Simulation summary

When EuPdRuGe2 (I-4m2) is calculated with DFT (r2SCAN), the unit cell volume is 186.1 Å³ and the number of formula units Z is 2.

We ran DFT-PBE on CaMgO₂ (calcium magnesium oxide) (Fd3̄m, #227) and found that its unit cell volume (Z = 16) is 756.6 Å³.

We ran SG4 on Pd5Al7 (I4mm) and found that its unit cell volume (Z = 2) is 392.4 Å³.

We ran DFT (LDA) on LaPTe3 (P21/m) and found that its unit cell volume (Z = 2) is 283.6 Å³.

We ran DFT (r2SCAN) on CaPd₃Bi (Imma, #74) and found that its cell volume V is 409.8 Å³, its number of formula units Z is 4 and its volume per atom is 20.49 Å³.

We ran SevenNet-0 (machine-learned potential) on KFe₂IO₆ (R3, #146) and found that its cell volume (hexagonal axes, Z = 3) is 397.9 Å³ and its volume per atom is 13.26 Å³.

When Ta₄Cu₂Ni (Cmmm, #65) is calculated with DFT-PBEsol, the unit cell volume (Z = 2) is 205.8 Å³.

We ran DFT (r2SCAN) on Be₂GeCl₆ (C2/c, #15) and found that its volume of the conventional unit cell is 815.4 Å³ and its number of atoms in the cell is 36.

When LiCuCo₃O₈ (C2/m, #12) is calculated with r2SCAN+U, the volume of the conventional unit cell (26 atoms) is 264.4 Å³ and the volume per atom is 10.17 Å³.

We ran hybrid DFT (HSE06) on FeCd₂Ag (P4/mmm, #123) (remark: doubtful) and found that its conventional cell volume (Z = 1) is 72.85 Å³ and its volume per atom is 18.21 Å³.

When Ta₈Co₃NiAl₁₂ (R3̄m, #166) is calculated with MACE-MPA-0 (machine-learned potential), the conventional cell volume (hexagonal axes, 72 atoms) is 1066 Å³.

When YScTe2 (P-3m1) is calculated with r2SCAN+rVV10, the volume of the unit cell (4 atoms) is 109.3 Å³ and the volume per atom is 27.32 Å³.

We ran DFT-PBE on ZnGe2O5 (Cmcm) and found that its conventional cell volume (Z = 4) is 357.2 Å³.

We ran r2SCAN+rVV10 on BaZrAs2 (R3m) and found that its cell volume (hexagonal axes, Z = 3) is 321.2 Å³ and its volume per atom is 26.77 Å³.

When HfO₂ (hafnium oxide) (P4₂/nmc, #137) is calculated with DFT (r2SCAN), the unit cell volume (Z = 2) is 65.54 Å³.

We ran DFT (r2SCAN) on G-lanthanum disilicate (P2₁/c, #14) and found that its cell volume (44 atoms) is 631.4 Å³.